## La2LuScO6 (space group P21/c)
PBE results
cell volume per atom: 14.2 A^3/atom

## Ta$_{2}$MoN$_{3}$ (space group P6$_{3}$/mmc, No. 194)
PBE results
formation energy: -0.87 eV/atom

## FeRuBr$_{6}$ (space group C2/m, No. 12)
PBE+U results
ρ$_{calc}$: 3.70 g cm⁻³
total density of states (TDOS) at E$_{F}$: 0.78 per eV per atom

## LiCuTe (space group P4/nmm, No. 129)
HSE06 results
computed lowest direct bandgap: 2.32 eV

## LaNiAs (space group P-6m2, No. 187)
r2SCAN results
ρ$_{calc}$: 7.33 g cm⁻³
energy relative to the most stable decomposition products: 62 meV atom⁻¹
crystal binding energy relative to isolated atoms: 4.98 eV/atom
total density of states (TDOS) at E$_{F}$: 0.44 per eV per atom

## RuPo$_{2}$ (space group Pnnm, No. 58)
HSE06 results
computed band gap: 0.21 eV

## HgReCl6 (space group R-3)
r²SCAN+rVV10 results
ρ$_{calc}$: 5.33 g cm⁻³
crystal binding energy relative to isolated atoms: 2.94 eV/atom

## Cs$_{2}$CaAuBi (space group P4/nmm, No. 129)
PBE results
ρ$_{calc}$: 4.72 g cm⁻³
energy relative to the most stable decomposition products: 31 meV atom⁻¹
crystal binding energy relative to isolated atoms: 2.34 eV/atom